{"compound": "LuOBr", "space_group": "P4/nmm", "method": "rev-vdW-DF2", "volume of the conventional unit cell (6 atoms) [Å³]": 118.3}